| compound | symmetry | theory | remark | result |
|---|---|---|---|---|
| orthorhombic YbBeCl<sub>4</sub> | Pnna, no. 52 | HSE | - | unit cell volume (24 atoms) 540.0 Å³ |
| orthorhombic MnNbO<sub>4</sub> | Cmmm, no. 65 | PET-OMat-S (machine-learned potential) | not the ground state | unit cell volume 143.8 Å³; number of formula units Z 2; volume per atom 11.98 Å³ |
| tetragonal Ac<sub>4</sub>Cu<sub>4</sub>O<sub>4</sub>SeS<sub>3</sub> | I4mm, no. 107 | GGA-PBEsol | - | unit cell volume 569.1 Å³; number of formula units Z 2 |
| hexagonal Ca<sub>2</sub>SSe | P-6m2, no. 187 | GGA-PBEsol | - | unit cell volume 116.6 Å³; number of atoms in the cell 4 |
| triclinic Cu<sub>16</sub>OsMo<sub>7</sub>O<sub>32</sub> | P1, no. 1 | r²SCAN | - | unit cell volume (Z = 1) 725.2 Å³; volume per atom 12.95 Å³ |
| tetragonal Zr<sub>3</sub>B<sub>2</sub> | P4/mbm, no. 127 | GGA-PBEsol | - | unit cell volume (10 atoms) 147.0 Å³ |
| tetragonal La<sub>2</sub>EuS<sub>4</sub> | I-42d, no. 122 | r²SCAN | - | unit cell volume (Z = 4) 671.2 Å³ |
| Na2TaNbO6 | R3 | CHGNet 0.3.0 (machine-learned potential) | - | unit cell volume (hexagonal axes) 372.1 Å³; number of atoms in the cell 30 |
| tetragonal Cd<sub>5</sub>SSe<sub>3</sub>Te | I4mm, no. 107 | PET-OMAD-S (machine-learned potential) | - | unit cell volume 458.5 Å³; number of atoms in the cell 20 |
| CoV2 | Fm-3m | GGA-PBEsol | - | unit cell volume (12 atoms) 165.6 Å³; volume per atom 13.80 Å³ |
| orthorhombic Mn<sub>2</sub>Co<sub>3</sub>Al | Cmmm, no. 65 | r²SCAN | - | unit cell volume 136.7 Å³; number of atoms in the cell 12 |
| K2PbSnBi2 | P3m1 | PBEsol+D3(BJ) | - | unit cell volume (Z = 1) 216.4 Å³; volume per atom 36.07 Å³ |
| NiCu | P3m1 | GGA-PBEsol | - | unit cell volume (4 atoms) 43.31 Å³ |
| tetragonal Sr<sub>2</sub>Ag<sub>2</sub>MnO<sub>2</sub>Se<sub>2</sub> | I4/mmm, no. 139 | GGA-PBEsol | - | unit cell volume (Z = 2) 319.1 Å³ |
| hexagonal Sn<sub>7</sub>Mo<sub>3</sub>Se<sub>6</sub> | P-6m2, no. 187 | r²SCAN+rVV10 | - | unit cell volume (16 atoms) 384.5 Å³; volume per atom 24.03 Å³ |
| SnSi3 | Pmn21 | vdW-DF3-opt2 | - | unit cell volume 189.2 Å³; number of formula units Z 2 |